CsFeF3 (space group C2/c) | HSE06 | calculated minimum direct band gap 4.07 eV
Cs3I2Cl (space group P-3m1) | r2SCAN+rVV10 | calculated minimum direct band gap 4.46 eV | calculated band gap with SOC 4.16 eV